Sc4MgIr2Zn (R-3m) was studied in r2SCAN, where its unscreened Drude plasma frequency ħω_p equals 3.48 eV, its unscreened plasma energy (minimum over polarisation directions) equals 3.39 eV, its lowest plasmon energy equals 13.65 eV, its total solar absorptance of an opaque surface equals 50 %, its daylight transmittance of a 10 nm film equals 39 % and its bandwidth of hyperbolic dispersion equals 0.00 eV.
Mg6PtAu (R-3m) was studied in r2SCAN, where its unscreened Drude plasma frequency ħω_p equals 7.01 eV, its unscreened plasma energy (minimum over polarisation directions) equals 6.90 eV, its lowest plasmon energy equals 12.52 eV, its total solar absorptance of an opaque surface equals 28 %, its daylight transmittance of a 10 nm film equals 16 % and its bandwidth of hyperbolic dispersion equals 0.00 eV.
Within r2SCAN, Ni3Pt2 (I4/mmm) is found to have an unscreened Drude plasma frequency ħω_p of 6.80 eV, an unscreened plasma energy (minimum over polarisation directions) of 5.95 eV, a −ε1/ε2 at 633 nm of 0.85, a total solar absorptance of an opaque surface of 25 %, a daylight transmittance of a 10 nm film of 21 % and a bandwidth of hyperbolic dispersion of 0.00 eV.
Within r2SCAN, Y3Rh4As4 (Immm) is found to have an unscreened Drude plasma frequency ħω_p of 2.58 eV, an unscreened plasma energy (minimum over polarisation directions) of 1.90 eV, a lowest plasmon energy of 18.15 eV, a total solar absorptance of an opaque surface of 51 %, a daylight transmittance of a 10 nm film of 26 % and a bandwidth of hyperbolic dispersion of 0.00 eV.